[r2SCAN+rVV10] CrTi4Te8 (C2/m): 3d-projected local density of states at the Fermi level per eV per chromium atom = 0.48, 3d-projected local density of states at the Fermi level per eV per titanium atom = 1.01, 5s-projected local density of states at the Fermi level per eV per tellurium atom = 0.013, 5p-projected local density of states at the Fermi level per eV per tellurium atom = 0.13
[DFT-r2SCAN] intermetallic La4AuAl12 (Im-3m, #229): 5d-projected local density of states at the Fermi level per eV per lanthanum atom = 0.54, 4f-projected local density of states at the Fermi level per eV per lanthanum atom = 0.12, 5d-projected local density of states at the Fermi level per eV per gold atom = 0.090, 3p-projected local density of states at the Fermi level per eV per aluminum atom = 0.23
[DFT-r2SCAN] intermetallic Sc2RuZn (P4/mmm, #123): 3d-projected local density of states at the Fermi level per eV per scandium atom = 0.59, 4d-projected local density of states at the Fermi level per eV per ruthenium atom = 0.28, 3d-projected local density of states at the Fermi level per eV per zinc atom = 0.014
[r2SCAN+rVV10] SrZr2Se4 (Cmcm): 4d-projected local density of states at the Fermi level per eV per strontium atom = 0.043, 4d-projected local density of states at the Fermi level per eV per zirconium atom = 1.02, 4p-projected local density of states at the Fermi level per eV per selenium atom = 0.073
[DFT-r2SCAN] intermetallic La3Zn3Ga2 (Cmcm, #63): 5d-projected local density of states at the Fermi level per eV per lanthanum atom = 0.92, 4f-projected local density of states at the Fermi level per eV per lanthanum atom = 0.10, 3d-projected local density of states at the Fermi level per eV per zinc atom = 0.012, 4s-projected local density of states at the Fermi level per eV per gallium atom = 0.014, 4p-projected local density of states at the Fermi level per eV per gallium atom = 0.40
[DFT-r2SCAN] intermetallic Ca2Rh2Bi (C2/c, #15): 3d-projected local density of states at the Fermi level per eV per calcium atom = 0.12, 4d-projected local density of states at the Fermi level per eV per rhodium atom = 0.36, 6s-projected local density of states at the Fermi level per eV per bismuth atom = 0.026, 6p-projected local density of states at the Fermi level per eV per bismuth atom = 0.24
[DFT-r2SCAN] intermetallic Ba2PdCu (P21/m, #11): 5d-projected local density of states at the Fermi level per eV per barium atom = 0.79, 4d-projected local density of states at the Fermi level per eV per palladium atom = 0.12, 3d-projected local density of states at the Fermi level per eV per copper atom = 0.057
[r2SCAN+rVV10] Cs5PdAs2 (P63/mmc): 4d-projected local density of states at the Fermi level per eV per palladium atom = 1.15, 4s-projected local density of states at the Fermi level per eV per arsenic atom = 0.005, 4p-projected local density of states at the Fermi level per eV per arsenic atom = 1.35